First-principles data

r2SCAN run on RhRuFeSi (F-43m, #216) finished: Si 3p orbital occupancy per atom = 2.8, Si 3p-band center vs. EF (occupied states) = -5.38 eV
r2SCAN+rVV10 run on MnSmCsSe3(021) surface (Cmcm, #63), terminated by half a layer of Sm, with Se beneath (remark: 4f moments left out) finished: Mn magnetic moment (topmost sites, within atomic spheres) = 4.17 μ_B
r2SCAN+U+rVV10 shifted to the HSE06 gap run on MnCd5Br12 (C2/m, #12) finished: RI (long-wavelength limit) = 1.99, optical permittivity ε_opt = 3.95, index of refraction at 589 nm = 2.04, zero-frequency electronic birefringence Δn(0) = 0.034, birefringence at 589 nm = 0.036, Abbe number = 26
r2SCAN+rVV10 run on YCaAsSe (R3m, #160) finished: energy separation between the two highest valence bands = 0.00 eV
r2SCAN+U run on LaCuO3 (R-3c) finished: calculated bandgap energy = 0.69 eV
HSE06+SOC run on La3Si3Cl2 (C2/m, #12), electrons as charge carriers finished: thermoelectric power (TEP) at 300 K with doping of 1e+18 per cubic centimetre = -3 uV/K, thermoelectric power (TEP) at 300 K with doping of 1e+19 per cubic centimetre = -3 uV/K, thermoelectric power (TEP) at 300 K with doping of 1e+20 per cubic centimetre = -3 uV/K, thermoelectric power (TEP) at 300 K with doping of 1e+21 per cubic centimetre = -3 uV/K
r2SCAN run on Zn4AuNi2 (I4/mmm, #139) finished: N_3d(EF) of Ni in states/(eV·Ni atom) = 0.49, N_5d(EF) of Au in states/(eV·Au atom) = 0.069, N_3d(EF) of Zn in states/(eV·Zn atom) = 0.009
rev-vdW-DF2 run on LaP (Pm-3m, #221) finished: D(E) averaged from about 0.2 eV below to about 0.2 eV above EF = 0.396 states/eV per atom, avg. Fermi velocity vF = 3.576 10⁵ m/s
r2SCAN+U run on LuCuMn2O4 (P-3m1) finished: mean atomic volume = 13.9 Å3/atom
r2SCAN run on Sc2Y3S7 (Cm, #8) finished: stiffness matrix element C46 = -3.4 GPa
LDA run on AlScGa6O12 (R-3, #148) finished: electron effective mass m* = 0.28 mₑ
r2SCAN+rVV10 with HSE06 band edges run on Li3P(0001) covered by Ta(110) (remark: this method failed a lab check: a barrier's change between two metals on one substrate) finished: electron injection barrier = -0.294 eV, hole injection barrier = 1.58 eV
r2SCAN run on Li3OsCl8 (C222) finished: E_hull = 41 meV atom⁻¹, cohesive energy Ec = 3.24 eV per atom, volumetric mass density = 2.97 g cm⁻³, ΔHf (incl. SOC) = -1.305 eV per atom
r2SCAN run on WTaCe2N6 (P2_1/c, #14) finished: Ce 5d orbital occupancy per atom = 1.5, Ce 5d-band center vs. EF (occupied states) = -4.21 eV, Ce 4f orbital occupancy per atom = 1.0, Ce 4f-band center vs. EF (occupied states) = -1.82 eV, Ta 5d orbital occupancy per atom = 2.6, Ta 5d-band center vs. EF (occupied states) = -4.63 eV
MACE-MPA-0 (machine-learned potential) run on PdTl2Br4 (P4/mmm, #123), V_Tl^{0}, 28-atom supercell, referenced to the pure elements finished: defect formation enthalpy ΔHf = 1.60 eV
r2SCAN run on Mg18Ba5Si13(21-30) surface (P-62m, #189), BaSi-terminated, with BaMg beneath finished: workfunction = 2.88 eV